{"formula": "In2NY6(111) surface", "sg": "Fm-3m, no. 225", "case": "Y3In-terminated, with N beneath", "xc": "r2SCAN", "workfunction [eV]": 3.58}
{"formula": "La5Sb2Te", "sg": "P4/mmm, no. 123", "xc": "r2SCAN", "mean atomic volume [Å³ per atom]": 33.7}
{"formula": "HfRuTi", "sg": "Amm2, no. 38", "xc": "r2SCAN", "CIE 1976 lightness": 80, "a* value": 1, "colour coordinate b*": 1, "CIELAB chroma C*": 2}
{"formula": "F5FeIn", "sg": "Immm, no. 71", "xc": "HSE06", "maximum absolute site-projected moment within Fe spheres [μB]": 3.38}
{"formula": "AsRhTi", "sg": "F-43m, no. 216", "xc": "r2SCAN", "convex hull distance ΔE_hull [meV atom⁻¹]": 0.0, "energy of cohesion [eV atom⁻¹]": 5.34, "D_calc [g/cm³]": 7.47}
{"formula": "F4LiO2Re(001) surface", "sg": "P-421m, no. 113", "xc": "r2SCAN+rVV10", "VBM depth below vacuum [eV]": 9.44}
{"formula": "O12Tm4Zr3", "sg": "P-1, no. 2", "xc": "r2SCAN", "energy separation between the two highest valence bands [eV]": 0.00}
{"formula": "AgBr3Cu", "sg": "C2/c, no. 15", "xc": "r2SCAN+U+rVV10", "EFG V_zz (Cu) [×10²¹ V/m²]": -0.99, "asymmetry parameter η of the Cu EFG tensor": 0.57, "absolute value of the nuclear quadrupole coupling constant of copper [MHz]": 5.26, "frequency of the uppermost Cu NQR line [MHz]": 2.77}
{"formula": "AsCaCu", "sg": "P63/mmc, no. 194", "case": "conduction-band electrons", "xc": "r2SCAN + spin-orbit coupling", "remark": "The undoped crystal's own electrons and holes change the coefficient by 10 μV/K or more up to 10¹⁹ per cm³ at 300 K, up to 10²⁰ at 600 K and up to 10²⁰ at 900 K, and the second set's often at heavier doping and lower temperature too. Those values, of which some even have their sign reversed, hang on the gap, and on giving electrons and holes the same relaxation time. r2SCAN usually makes a gap too narrow. HSE06 gives these bands a gap of 0.48 eV", "thermopower at room temperature for a doping level of 1e+18 cm⁻³ [uV/K]": 43, "thermopower at room temperature for a doping level of 1e+19 cm⁻³ [uV/K]": -206, "thermopower at room temperature for a doping level of 1e+20 cm⁻³ [uV/K]": -234, "thermopower at room temperature for a doping level of 1e+21 cm⁻³ [uV/K]": -87}
{"formula": "NbFeSb", "sg": "F-43m", "case": "(111) surface, ending in Nb over Fe, from the bulk band edges", "xc": "r2SCAN", "VBM depth below vacuum [eV]": 3.54}
{"formula": "K2TlNpF8", "sg": "I-4m2", "xc": "r2SCAN", "convex hull distance ΔE_hull [meV atom⁻¹]": 49, "energy of cohesion [eV atom⁻¹]": 4.47, "D_calc [g/cm³]": 5.28, "formation energy per atom including spin-orbit coupling [eV atom⁻¹]": -3.202}
{"formula": "CsRbK2Ca4As4", "sg": "I4mm", "xc": "SevenNet-l3i5 (machine-learned potential)", "Voigt–Reuss–Hill shear modulus [GPa]": 8.73, "Hill Young's modulus E_H [GPa]": 22.52, "C11 [GPa]": 36.65, "C12 [GPa]": 7.57, "C13 [GPa]": 12.41, "C33 [GPa]": 23.82}